DFT results

r²SCAN gives Ga₃V₄Zr₂N₃ in C2/c (remark: metallic, and in good metals electrons carry most of the heat) a B/G ratio of 1.33, a longitudinal wave speed cL of 6.62 km s⁻¹, a vt of 4.06 km s⁻¹, a Debye sound velocity vD of 4.48 km s⁻¹, a θD of 571 K and a κ_min of 1.5 W/(m·K).
r²SCAN predicts that Zr7Pt3 in P63mc (remark: metallic, and in good metals electrons carry most of the heat) has a B/G ratio of 3.28, a longitudinal wave speed cL of 4.14 km s⁻¹, a vt of 1.93 km s⁻¹, a Debye sound velocity vD of 2.17 km s⁻¹, a θD of 232 K and a κ_min of 0.57 W/(m·K).